First-principles data

## Rb2NaIrH6 (space group Fm-3m), 193Ir Mössbauer spectrum
r²SCAN results
isomer shift against Ir metal (Ir): -0.02 mm/s
quadrupole splitting (Ir): 0.00 mm/s

## tetragonal Cr4Pd (space group I4/mmm, tetragonal)
r2SCAN+rVV10 results
largest atomic moment: 2.95 μB
magnetisation: 0.00 T
size of the spin polarisation at Fermi level: 0.00 %

## BaLa2In2O7 (space group P42/mnm)
r²SCAN results
quadrupole coupling size (La): 45.4 MHz
highest NQR line (La): 9.17 MHz
field gradient Vzz (In): 4.40 ×10²¹ V/m²
field gradient's asymmetry (In): 0.55
quadrupole coupling size (In): 82.1 MHz
highest NQR line (In): 13.3 MHz

## orthorhombic Rb2LiAlP2 (space group Ibam, orthorhombic)
r2SCAN+rVV10 results
mean Bader basin volume (Rb): 28.1 Å³
mean Bader basin volume (Li): 3.9 Å³
mean Bader basin volume (Al): 6.5 Å³
mean Bader basin volume (P): 39.9 Å³

## monoclinic SrCuInS3 (space group P21/m, monoclinic)
r²SCAN results
electron mass (along b): 0.27 m_e
electron mass (at 10° from a): 0.28 m_e
electron mass (at 10° from the normal to the ab plane): 0.42 m_e

## monoclinic BiCrO4 (space group P21/c, monoclinic)
r2SCAN+U+rVV10 shifted to the HSE06 gap results
refractive index at long wavelengths: 2.38
electronic permittivity: 5.65
refractive index at 589 nm: 2.63
birefringence at long wavelengths: 0.215
birefringence at 589 nm: 0.314
onset of direct absorption at 1 per μm: 2.22 eV

## trigonal MgPbSnTe3 (space group P3m1, trigonal)
GW (G0W0 from HSE06) results
computed band gap: 0.51 eV

## monoclinic AgAuRu2Se5 (space group Cm, monoclinic)
r2SCAN+rVV10 results
computed band gap: 0.00 eV